Simulation summary

We ran Tersoff (force field) on c-Si and found that its conventional cell volume (8 atoms) is 160.3 Å³.
We ran MACE-MPA-0 (machine-learned potential) on GaBiO₂ (C2/m) and found that its cell volume (Z = 2) is 119.8 Å³.
We ran PBEsol on V₂Co₃Cu₃ (C2/m) and found that its volume of the conventional unit cell (16 atoms) is 176.3 Å³.
When Sr₄TiCoO₈ (Cmmm) is calculated with r2SCAN, the unit cell volume is 366.0 Å³ and the number of atoms in the cell is 28.
When Mg₂STe (R3m) is calculated with PBEsol, the unit cell volume (hexagonal axes) is 330.5 Å³ and the number of formula units Z is 3.
When La3Th5P8 (R-3m) is calculated with r2SCAN, the unit cell volume (hexagonal axes) is 1256 Å³ and the number of formula units Z is 3.
When Rb₂ZrF₆ (P3̄m1) is calculated with PET-MAD-S 1.6 (machine-learned potential), the conventional cell volume is 154.8 Å³ and the number of formula units Z is 1.
When BaSeS (Cc) is calculated with optB88-vdW, the unit-cell volume is 387.9 Å³, the number of atoms in the cell is 12 and the volume per atom is 32.33 Å³.
We ran r2SCAN on ZrRh (Pm-3m) and found that its volume of the conventional unit cell is 35.27 Å³ and its number of formula units Z is 1.
We ran MACE-MPA-0 (machine-learned potential) on Zn₃S₂Te (P6₃mc) and found that its conventional cell volume is 277.2 Å³ and its number of formula units Z is 2.
We ran PBEsol, at 300 K with vibrations, on the crystal relaxed again in that on xenotime TbPO₄ and found that its volume of the unit cell is 290.4 Å³, its number of atoms in the cell is 24 and its volume per atom is 12.10 Å³.
We ran PET-OMat-S (machine-learned potential) on AuZnGa2 (Cmcm) and found that its cell volume (Z = 4) is 294.3 Å³ and its volume per atom is 18.39 Å³.
When ZnPtAs (F4̄3m) is calculated with AM05, the volume of the conventional unit cell (12 atoms) is 208.6 Å³.
We ran PBEsol on NbRuN2 (P-6) and found that its cell volume (12 atoms) is 129.3 Å³.
When arsenopyrite-type OsAsS is calculated with PBEsol, the unit cell volume (12 atoms) is 194.6 Å³ and the volume per atom is 16.22 Å³.
When BeZn₃S₄ (P4̄3m) is calculated with r²SCAN+D3(BJ), the cell volume V is 143.2 Å³ and the number of formula units Z is 1.